First-principles data

Within r2SCAN+rVV10, HgReO4 (P21/c) is found to have a unit-cell volume (24 atoms) of 392.9 Å³. Within PBEsol, MoWOsTe4 (P-1) is found to have a unit-cell volume (14 atoms) of 345.9 Å³ and a volume per atom of 24.71 Å³. CeNF (R-3m) was studied in PBEsol, where its unit-cell volume (hexagonal axes, Z = 6) equals 254.1 Å³ and its volume per atom equals 14.11 Å³. Within SevenNet-0 (machine-learned potential), Au2Cu (I4/mmm) is found to have a unit-cell volume of 96.44 Å³ and a number of atoms in the cell of 6. KBaSrLa3Ca6 (I4mm) was studied in r2SCAN+rVV10+SOC, where its unit-cell volume (24 atoms) equals 1095 Å³. Li6SmRh (P4mm) was studied in r2SCAN, where its unit-cell volume (16 atoms) equals 333.8 Å³. Within PBE+D3(BJ), indium monotelluride (InTe) (R3m) is found to have a unit-cell volume (hexagonal axes, 12 atoms) of 422.2 Å³. Within r2SCAN, Ag2ZnSnS4 (I-42m) is found to have a unit-cell volume (Z = 2) of 366.7 Å³. HfPdGa (P-62m) was studied in r2SCAN, where its unit-cell volume equals 153.1 Å³, its number of formula units Z equals 3 and its volume per atom equals 17.01 Å³. Sb7As5O18 (Pc) was studied in HSE06+D3, where its unit-cell volume (Z = 2) equals 960.6 Å³. CaCeN2 (R-3m) was studied in r2SCAN, where its unit-cell volume (hexagonal axes, Z = 3) equals 188.3 Å³. Within PBEsol, CoPt2Ni (Pmmm) is found to have a unit-cell volume of 51.48 Å³ and a number of formula units Z of 1. Within SevenNet-0 (machine-learned potential), Cd3BeS3Se (R3m) is found to have a unit-cell volume (hexagonal axes, Z = 3) of 563.3 Å³. Within r2SCAN, lead metaantimonate (PbSb2O6) (C2/m) is found to have a unit-cell volume of 274.2 Å³ and a number of atoms in the cell of 18. Within r2SCAN, gallium vanadate (GaVO4) (C2/m) is found to have a unit-cell volume of 271.5 Å³ and a number of atoms in the cell of 24. Ca2CoOsO6 (I4/m) was studied in PBEsol, where its unit-cell volume equals 221.1 Å³ and its number of formula units Z equals 2. Sc2Zn5Ga (Cmcm) was studied in r2SCAN, where its unit-cell volume (32 atoms) equals 537.3 Å³. Within optB86b-vdW, YBiTe3 (R3m) is found to have a unit-cell volume (hexagonal axes, 15 atoms) of 510.3 Å³. Ag3Te2 (P-3m1) was studied in LDA, where its unit-cell volume (5 atoms) equals 115.2 Å³ and its volume per atom equals 23.03 Å³. Ta3BiN4O4 (Cm) was studied in PET-OMat-S (machine-learned potential), where its unit-cell volume equals 347.3 Å³, its number of formula units Z equals 2 and its volume per atom equals 14.47 Å³. L12 trititanium aluminide (Pm-3m) was studied in PBEsol, where its unit-cell volume (Z = 1) equals 64.02 Å³ and its volume per atom equals 16.01 Å³. Within PET-MAD-S 1.6 (machine-learned potential), hexagonal-diamond germanium is found to have a unit-cell volume of 92.12 Å³ and a number of atoms in the cell of 4. Co18In (R-3) was studied in r2SCAN, where its unit-cell volume (hexagonal axes, Z = 3) equals 644.7 Å³. Within r2SCAN+rVV10, Ta6Mo5Co (Immm) is found to have a unit-cell volume (24 atoms) of 386.3 Å³. Within r2SCAN+rVV10, HgZn2O3 (P-62m) is found to have a unit-cell volume of 85.32 Å³ and a number of atoms in the cell of 6. SrLaZn2Si2 (P-3m1) was studied in r2SCAN, where its unit-cell volume equals 139.0 Å³ and its number of formula units Z equals 1. 10H-zinc sulphide was studied in Stillinger-Weber (force field), where its unit-cell volume (Z = 10) equals 394.9 Å³ and its volume per atom equals 19.75 Å³. SnTaSe4 (C2/c) was studied in r2SCAN+rVV10, where its unit-cell volume (Z = 4) equals 638.9 Å³ and its volume per atom equals 26.62 Å³. ordered Ta0.5Nb0.5W (Pmmm) was studied in SG4, where its unit-cell volume (4 atoms) equals 66.07 Å³. Within HSE06+D3, HgICl (I212121) is found to have a unit-cell volume of 410.4 Å³ and a number of formula units Z of 4. Within r2SCAN+rVV10, Sb3O5F4 (C2/c) is found to have a unit-cell volume of 637.9 Å³ and a number of atoms in the cell of 48. Within r2SCAN, Ba3BPO3 (P63/mmc) is found to have a unit-cell volume (Z = 2) of 358.7 Å³.